Calculated properties

FePdSbO6 (P-31c) by r2SCAN+U -> distance to the next valence band of its spin 0.06 eV
BiAlS$_{3}$ (P2$_{1}$/m) by r2SCAN-L (remark: doubtful) -> electron effective mass 0.73 m_e
RhIrIn4 (P4/mmm) by r2SCAN -> absorption of a small sphere in water (400 to 700 nm) 24 μm²/μm³, absorption of a small sphere in water (700 to 1350 nm) 10 μm²/μm³
ScPdPt$_{6}$ (P4/mmm) by r2SCAN -> field gradient Vzz (Sc) -0.91 ×10²¹ V/m², field gradient's asymmetry (Sc) 0.00, quadrupole coupling size (Sc) 4.82 MHz, highest NQR line (Sc) 1.03 MHz, field gradient Vzz (Pd) -4.62 ×10²¹ V/m², field gradient's asymmetry (Pd) 0.00
LaScP (I4/mmm) by M06-SX -> theoretical band gap 0.0 eV
BiO$_{2}$ (bismuth dioxide) (I4$_{1}$/amd) by r2SCAN -> formation energy -1.0 eV/atom
PbSe$_{2}$ (lead diselenide) (C2/m), (10-1) face, Se-terminated, with Se and Pb beneath by r2SCAN+rVV10 -> theoretical gap at face 0.64 eV
CClF$_{3}$ (chlorotrifluoromethane) (Cmc2$_{1}$), at 6 GPa by r2SCAN+D3(BJ)-ATM -> volume 12 Å³/atom